Calculated properties

ordered AuIn₀.₅Ga₀.₅Te₂ (#82); r²SCAN+rVV10; mean Bader atomic volume of gold: 29.3 Å^3; mean Bader atomic volume of indium: 24.8 Å^3; mean Bader atomic volume of gallium: 18.7 Å^3; mean Bader atomic volume of tellurium: 36.8 Å^3
HoPtAs (P63/mmc); DFT-r2SCAN; mean Bader atomic volume of holmium: 15.4 Å^3; mean Bader atomic volume of platinum: 23.3 Å^3; mean Bader atomic volume of arsenic: 20.7 Å^3
Pu2O5 (C2/c); r²SCAN+U; mean Bader atomic volume of plutonium: 15.7 Å^3; mean Bader atomic volume of oxygen: 16.2 Å^3
BaCu₂F₈ (#5); DFT-r2SCAN; mean Bader atomic volume of barium: 24.7 Å^3; mean Bader atomic volume of copper: 7.8 Å^3; mean Bader atomic volume of fluorine: 14.5 Å^3
Sr₂Ag₄SnSb₃ (#115); r²SCAN+rVV10; mean Bader atomic volume of strontium: 20.8 Å^3; mean Bader atomic volume of silver: 23.0 Å^3; mean Bader atomic volume of tin: 27.5 Å^3; mean Bader atomic volume of antimony: 31.4 Å^3
Li₃TiPt₄ (#139); DFT-r2SCAN; mean Bader atomic volume of lithium: 2.8 Å^3; mean Bader atomic volume of titanium: 8.6 Å^3; mean Bader atomic volume of platinum: 22.4 Å^3
Mn2FeSi (Pmmm); DFT-r2SCAN; mean Bader atomic volume of manganese: 11.0 Å^3; mean Bader atomic volume of iron: 11.8 Å^3; mean Bader atomic volume of silicon: 14.7 Å^3
La₄N₃ (#166); r²SCAN+rVV10; mean Bader atomic volume of lanthanum: 25.3 Å^3; mean Bader atomic volume of nitrogen: 16.2 Å^3
calcium hydroxide bromide (#186); DFT-r2SCAN; mean Bader atomic volume of calcium: 13.0 Å^3; mean Bader atomic volume of oxygen: 18.3 Å^3; mean Bader atomic volume of hydrogen: 2.4 Å^3; mean Bader atomic volume of bromine: 35.6 Å^3
Nb₃SI₇ (#14); r²SCAN+rVV10; mean Bader atomic volume of niobium: 14.7 Å^3; mean Bader atomic volume of sulfur: 26.8 Å^3; mean Bader atomic volume of iodine: 43.8 Å^3
Ti₆RhC₄ (#63); DFT-r2SCAN; mean Bader atomic volume of titanium: 9.0 Å^3; mean Bader atomic volume of rhodium: 23.7 Å^3; mean Bader atomic volume of carbon: 13.1 Å^3
Nb4Ir5In (P4/mmm); DFT-r2SCAN; mean Bader atomic volume of niobium: 12.6 Å^3; mean Bader atomic volume of iridium: 19.2 Å^3; mean Bader atomic volume of indium: 14.2 Å^3